Q: What does HSE06 give for Ni₄CaSrF₁₂ (space group C2/m) (-1% biaxial strain in the (001) plane)?
A: The longest distance from F to its first shell of neighbours is 2.033 Å and the strain normal to the (001) plane is 1.056 %.